Task: estimate the DFT-r2SCAN result for tetragonal RhNiBaAs₂ (#119).
Answer: formation energy relative to the convex hull 43 meV atom⁻¹, cohesive energy 4.37 eV per atom, N(E_F) 0.81 per eV per atom, unenhanced Sommerfeld coefficient γ 9.55 mJ/(mol K²) and D_calc 7.10 g/cm³

Q: What does DFT-r2SCAN give for rhombohedral GaNi₁₆Sr₂ (#160)?
A: The formation energy relative to the convex hull is 58 meV atom⁻¹, the cohesive energy is 4.28 eV per atom, the N(E_F) is 1.01 per eV per atom, the unenhanced Sommerfeld coefficient γ is 45.2 mJ/(mol K²) and the D_calc is 7.99 g/cm³.

In the lab, CoYC (P42/mmc) shows a Sommerfeld coefficient of 14.01 mJ/(mol K²).
Q: What does DFT-r2SCAN give for tetragonal CoYC (#123)?
A: The formation energy relative to the convex hull is 67 meV atom⁻¹, the cohesive energy is 5.79 eV per atom, the N(E_F) is 0.34 per eV per atom, the unenhanced Sommerfeld coefficient γ is 2.43 mJ/(mol K²) and the D_calc is 5.77 g/cm³.

Task: estimate the DFT-r2SCAN result for orthorhombic Sn₂RuY₃ (#62).
Answer: formation energy relative to the convex hull 34 meV atom⁻¹, cohesive energy 4.91 eV per atom, N(E_F) 0.64 per eV per atom, unenhanced Sommerfeld coefficient γ 9.00 mJ/(mol K²), D_calc 6.42 g/cm³ and heat of formation with spin-orbit effects included -0.714 eV per atom

Q: What does DFT-r2SCAN give for cubic Ga₂RuSc (#225)?
A: The formation energy relative to the convex hull is 74 meV atom⁻¹, the cohesive energy is 4.56 eV per atom, the N(E_F) is 0.41 per eV per atom, the unenhanced Sommerfeld coefficient γ is 3.88 mJ/(mol K²) and the D_calc is 7.76 g/cm³.

Experimentally, GaSmSb2 (C2221) has a density of 7.467 g/cm³ (orthorhombic, single crystal, calculated from lattice parameters, X-ray).
Task: estimate the r2SCAN+rVV10 result for orthorhombic GaSmSb₂ (#20) (remark: 4f levels left out).
Answer: formation energy relative to the convex hull 55 meV atom⁻¹, N(E_F) 0.20 per eV per atom, unenhanced Sommerfeld coefficient γ 1.92 mJ/(mol K²), D_calc 7.46 g/cm³ and heat of formation with spin-orbit effects included -0.768 eV per atom

Task: estimate the DFT-r2SCAN result for orthorhombic ZnIrSc₃ (#63).
Answer: formation energy relative to the convex hull 73 meV atom⁻¹, cohesive energy 4.75 eV per atom, N(E_F) 0.45 per eV per atom, unenhanced Sommerfeld coefficient γ 5.30 mJ/(mol K²), D_calc 6.80 g/cm³ and heat of formation with spin-orbit effects included -0.613 eV per atom

Q: What does DFT-r2SCAN give for rhombohedral MgB (#166)?
A: The formation energy relative to the convex hull is 11 meV atom⁻¹, the cohesive energy is 4.08 eV per atom, the N(E_F) is 0.22 per eV per atom, the unenhanced Sommerfeld coefficient γ is 1.06 mJ/(mol K²) and the D_calc is 2.31 g/cm³.

Q: What does DFT-r2SCAN give for NiSnTe (Pca21)?
A: The formation energy relative to the convex hull is 48 meV atom⁻¹, the cohesive energy is 3.60 eV per atom, the N(E_F) is 0.21 per eV per atom, the unenhanced Sommerfeld coefficient γ is 1.47 mJ/(mol K²), the D_calc is 8.04 g/cm³ and the heat of formation with spin-orbit effects included is -0.201 eV per atom.

Task: estimate the DFT-r2SCAN result for orthorhombic Sn₂RhSc (#63).
Answer: formation energy relative to the convex hull 45 meV atom⁻¹, cohesive energy 4.63 eV per atom, N(E_F) 0.46 per eV per atom, unenhanced Sommerfeld coefficient γ 4.32 mJ/(mol K²), D_calc 7.87 g/cm³ and heat of formation with spin-orbit effects included -0.631 eV per atom

Task: estimate the DFT-r2SCAN result for cubic InCe₃C (#221).
Answer: formation energy relative to the convex hull 0.0 meV atom⁻¹, cohesive energy 4.86 eV per atom, N(E_F) 0.96 per eV per atom, unenhanced Sommerfeld coefficient γ 11.30 mJ/(mol K²) and D_calc 7.08 g/cm³

Q: What does DFT-r2SCAN give for orthorhombic Ir₅Ni (#38)?
A: The formation energy relative to the convex hull is 83 meV atom⁻¹, the cohesive energy is 6.64 eV per atom, the N(E_F) is 1.02 per eV per atom, the unenhanced Sommerfeld coefficient γ is 14.46 mJ/(mol K²), the D_calc is 20.53 g/cm³ and the heat of formation with spin-orbit effects included is 0.070 eV per atom.

Task: estimate the DFT-r2SCAN result for CaCrRhP2 (I-4m2).
Answer: formation energy relative to the convex hull 2 meV atom⁻¹, cohesive energy 4.49 eV per atom, N(E_F) 0.40 per eV per atom, unenhanced Sommerfeld coefficient γ 4.75 mJ/(mol K²) and D_calc 5.37 g/cm³

Task: estimate the r2SCAN+rVV10 result for BaCoP (P4/nmm).
Answer: formation energy relative to the convex hull 74 meV atom⁻¹, cohesive energy 4.40 eV per atom, N(E_F) 0.46 per eV per atom, unenhanced Sommerfeld coefficient γ 3.27 mJ/(mol K²) and D_calc 5.15 g/cm³

Q: What does DFT-r2SCAN give for orthorhombic Ga₃PdMg₂ (#25)?
A: The formation energy relative to the convex hull is 50 meV atom⁻¹, the cohesive energy is 3.01 eV per atom, the N(E_F) is 0.30 per eV per atom, the unenhanced Sommerfeld coefficient γ is 4.26 mJ/(mol K²) and the D_calc is 5.79 g/cm³.

Q: What does r2SCAN+rVV10 give for tetragonal Y₄Sb₂Te (#122)?
A: The formation energy relative to the convex hull is 69 meV atom⁻¹, the cohesive energy is 4.87 eV per atom, the N(E_F) is 0.71 per eV per atom, the unenhanced Sommerfeld coefficient γ is 11.69 mJ/(mol K²), the D_calc is 6.30 g/cm³ and the heat of formation with spin-orbit effects included is -1.231 eV per atom.